Simulation summary

- RuKOCl$_4$ (space group C2/m): r²SCAN+D3(BJ) unit cell volume (Z = 2) 302.7 Å³